Calculated properties

[DFT-HSE06] CaPbP2 [I-42d]: computed band gap = 1.48 eV
[DFT-HSE06] SrZnPF [P4/nmm]: computed band gap = 1.71 eV